Simulation summary

Within DFT (r2SCAN), rhombohedral Cs3(B12H12)I [R-3m, No. 166] is found to have an entropy of lattice vibrations at 50 K of 101 J/(mol K), an entropy of lattice vibrations at 100 K of 190 J/(mol K), an entropy of lattice vibrations at 200 K of 302 J/(mol K), an entropy of lattice vibrations at 298 K of 400 J/(mol K), an entropy of lattice vibrations at 600 K of 678 J/(mol K) and an entropy of lattice vibrations at 1000 K of 955 J/(mol K).
Within DFT (r2SCAN), tetragonal SrCaO2 [I41/amd, No. 141] is found to have an entropy of lattice vibrations at 50 K of 4.4 J/(mol K), an entropy of lattice vibrations at 100 K of 22.8 J/(mol K), an entropy of lattice vibrations at 200 K of 64.4 J/(mol K), an entropy of lattice vibrations at 298 K of 96.8 J/(mol K), an entropy of lattice vibrations at 600 K of 161.6 J/(mol K) and an entropy of lattice vibrations at 1000 K of 211.6 J/(mol K).
Within r2SCAN+U, elpasolite Rb2NaCrF6 is found to have an entropy of lattice vibrations at 50 K of 27 J/(mol K), an entropy of lattice vibrations at 100 K of 90 J/(mol K), an entropy of lattice vibrations at 200 K of 201 J/(mol K), an entropy of lattice vibrations at 298 K of 283 J/(mol K), an entropy of lattice vibrations at 600 K of 444 J/(mol K) and an entropy of lattice vibrations at 1000 K of 569 J/(mol K).
half-Heusler YPdSb was studied in DFT (r2SCAN), where its entropy of lattice vibrations at 50 K equals 12.6 J/(mol K), its entropy of lattice vibrations at 100 K equals 42.0 J/(mol K), its entropy of lattice vibrations at 200 K equals 86.1 J/(mol K), its entropy of lattice vibrations at 298 K equals 114.3 J/(mol K), its entropy of lattice vibrations at 600 K equals 165.6 J/(mol K) and its entropy of lattice vibrations at 1000 K equals 203.7 J/(mol K).
Within DFT (r2SCAN), orthorhombic AgCu2PS4 [Pmn21, No. 31] is found to have an entropy of lattice vibrations at 50 K of 36.0 J/(mol K), an entropy of lattice vibrations at 100 K of 91.2 J/(mol K), an entropy of lattice vibrations at 200 K of 183.2 J/(mol K), an entropy of lattice vibrations at 298 K of 250.4 J/(mol K), an entropy of lattice vibrations at 600 K of 381.6 J/(mol K) and an entropy of lattice vibrations at 1000 K of 481.6 J/(mol K).
Within DFT (r2SCAN), orthorhombic Bi(SeO3)Cl [Pnma, No. 62] is found to have an entropy of lattice vibrations at 50 K of 25.2 J/(mol K), an entropy of lattice vibrations at 100 K of 64.8 J/(mol K), an entropy of lattice vibrations at 200 K of 127.2 J/(mol K), an entropy of lattice vibrations at 298 K of 173.4 J/(mol K), an entropy of lattice vibrations at 600 K of 266.4 J/(mol K) and an entropy of lattice vibrations at 1000 K of 339.6 J/(mol K).
Within r2SCAN+U, InCrTeO6 [P-31c] is found to have an entropy of lattice vibrations at 50 K of 6.3 J/(mol K), an entropy of lattice vibrations at 100 K of 29.7 J/(mol K), an entropy of lattice vibrations at 200 K of 89.1 J/(mol K), an entropy of lattice vibrations at 298 K of 145.8 J/(mol K), an entropy of lattice vibrations at 600 K of 275.4 J/(mol K) and an entropy of lattice vibrations at 1000 K of 383.4 J/(mol K).
Within DFT (r2SCAN), trigonal BaPdV2O8 [P-3, No. 147] is found to have an entropy of lattice vibrations at 50 K of 23 J/(mol K), an entropy of lattice vibrations at 100 K of 71 J/(mol K), an entropy of lattice vibrations at 200 K of 167 J/(mol K), an entropy of lattice vibrations at 298 K of 246 J/(mol K), an entropy of lattice vibrations at 600 K of 419 J/(mol K) and an entropy of lattice vibrations at 1000 K of 563 J/(mol K).